tetragonal Ca2RbCsAs2 in P4mm
functional: PBEsol
θD from elastic constants: 179.3 K

orthorhombic Al5NiPtBa in Imm2
functional: PBEsol
θD from elastic constants: 372.8 K

KRb5Ag2Br4 in C2/m
functional: HSE06
θD from elastic constants: 123.7 K

orthorhombic MgSe2 in Pnnm
functional: PBEsol
θD from elastic constants: 267.1 K

Ca3S2BrCl in Cm
functional: HSE06
θD from elastic constants: 299.8 K

orthorhombic Ga2Zn3Ni3 in Pmmm
functional: HSE06
θD from elastic constants: 342.0 K

tetragonal LiNaCs2S2 in P-4m2
functional: PBEsol
θD from elastic constants: 203.3 K

Hf2Nb2CN3 in Pmm2
functional: PBEsol
θD from elastic constants: 553.9 K

tetragonal Fe2CsP2 in I4/mmm, fixed CsFe2As2 cell
functional: PBEsol
θD from elastic constants: 257.6 K

monoclinic Mo3WP6Sb2 in Cm
functional: r2SCAN
θD from elastic constants: 495.4 K

orthorhombic K3FrCl4 in Cmmm
functional: HISS+SOC
θD from elastic constants: 174.5 K

orthorhombic Sn2WNb3 in Amm2
functional: PBEsol
θD from elastic constants: 361.1 K

tetragonal Mg2GeSiAs4 in I-4
functional: HSE06
θD from elastic constants: 324.4 K

rhombohedral LuPo in R-3m
functional: PBEsol
θD from elastic constants: 161.9 K